DFT results

CsRbNi2F6 in Fm-3m
functional: r2SCAN+U
unit cell volume: 566.8 Å³
number of formula units Z: 4

LiTiPdGa in F-43m, No. 216
functional: SCAN
unit cell volume: 223.5 Å³
number of formula units Z: 4

ScHS in P-6m2, No. 187
functional: HSEsol
unit cell volume (Z = 1): 36.06 Å³

BiSbSTeSe in Cm, No. 8
functional: rev-vdW-DF2
unit cell volume: 585.7 Å³
number of atoms in the cell: 20
volume per atom: 29.29 Å³

Si5Ge in P21
functional: GGA-PBEsol
unit cell volume (Z = 2): 218.4 Å³
volume per atom: 18.20 Å³

Hf₂SnPtS₈ in P2/m, No. 10
functional: PET-OMAD-S+D3(BJ) (machine-learned potential)
unit cell volume: 235.8 Å³
number of atoms in the cell: 12
volume per atom: 19.65 Å³

Sc₄HgS₂ in Cmcm, No. 63
functional: r²SCAN
unit cell volume (Z = 4): 566.2 Å³
volume per atom: 20.22 Å³

Gd₂RhPt in Fm-3m, No. 225
functional: r²SCAN
unit cell volume (Z = 4): 336.8 Å³

Hg₈S₆TeSe in Pm, No. 6
functional: r²SCAN
remark: doubtful: two programs disagree under PBEsol
unit cell volume: 442.9 Å³
number of atoms in the cell: 16
volume per atom: 27.68 Å³

HfTiN2Cl2 in P21/m
functional: r2SCAN+rVV10
unit cell volume: 431.8 Å³
number of formula units Z: 4

RbLa₄As₂Te₃ in R-3m, No. 166
functional: r²SCAN
unit cell volume (hexagonal axes, Z = 3): 1043 Å³

cubic HfO2 in Fm-3m
functional: PW91
unit cell volume: 131.8 Å³
number of atoms in the cell: 12

Co₄Pt₅Cd in P4/mmm, No. 123
functional: GGA-PBEsol
unit cell volume: 136.5 Å³
number of formula units Z: 1
volume per atom: 13.65 Å³

LaPbO in P4/nmm
functional: MACE-MPA-0 (machine-learned potential)
unit cell volume: 145.5 Å³
number of formula units Z: 2
volume per atom: 24.24 Å³

Zr₆NiAl₂ in P-62m, No. 189
functional: r²SCAN
unit cell volume: 182.7 Å³
number of formula units Z: 1

Au₄MoO₄ in P-42m, No. 111
functional: r²SCAN
unit cell volume: 143.1 Å³
number of atoms in the cell: 9

KZnSb in P6₃/mmc, No. 194
functional: HSE
unit cell volume: 190.9 Å³
number of formula units Z: 2
volume per atom: 31.81 Å³

WZ aluminum arsenide
functional: r²SCAN
unit cell volume: 91.46 Å³
number of formula units Z: 2

CdAl₄Sb₄O in R3m, No. 160
functional: r²SCAN
unit cell volume (hexagonal axes): 807.5 Å³
number of atoms in the cell: 30

MgAl₂Se₂S₂ in R-3m, No. 166
functional: r2SCAN+rVV10
unit cell volume (hexagonal axes): 470.8 Å³
number of formula units Z: 3

In₂AlGaP₄ in Pm, No. 6
functional: PET-OMat-S (machine-learned potential)
unit cell volume: 187.9 Å³
number of formula units Z: 1
volume per atom: 23.48 Å³

Ir4Cu in I4/m
functional: DFT-LDA
unit cell volume (Z = 2): 133.8 Å³

MgCd₂ZnS₄ in P-42m, No. 111
functional: PET-MAD-S 1.6 (machine-learned potential)
unit cell volume: 184.8 Å³
number of formula units Z: 1

ZrSi₂CGe₂ in Imm2, No. 44
functional: GGA-PBEsol
unit cell volume (Z = 2): 221.6 Å³

Sr₄V₂BiO₉ in Cm, No. 8
functional: PBE+U
unit cell volume: 462.1 Å³
number of formula units Z: 2
volume per atom: 14.44 Å³

CdSnSiGeO₇ in P1, No. 1
functional: MACE-MPA-0 (machine-learned potential)
unit cell volume (11 atoms): 141.8 Å³

LiY₃Ga₂ in P4/mmm, No. 123
functional: r²SCAN
unit cell volume (Z = 1): 142.3 Å³

MgGeN2 in P3m1
functional: GGA-PBE
unit cell volume: 49.39 Å³
number of atoms in the cell: 4

Al₄NAs₃ in Pmm2, No. 25
functional: DFT-LDA
unit cell volume: 147.9 Å³
number of formula units Z: 1

LiCuSe in F-43m, No. 216
functional: r²SCAN
unit cell volume: 195.1 Å³
number of formula units Z: 4
volume per atom: 16.26 Å³

Ti3Ir2Pt in P4/mmm
functional: GGA-PBEsol
unit cell volume: 88.64 Å³
number of formula units Z: 1

BaPbAg₂Te₂F₂ in P4mm, No. 99
functional: GGA-PBEsol
unit cell volume (8 atoms): 183.3 Å³
volume per atom: 22.91 Å³